Simulation summary

Formula  Space group  Theory  Volume of the unit cell (hexagonal axes, 18 atoms) [Å³]
LuSBr  R-3m  r²SCAN  499.1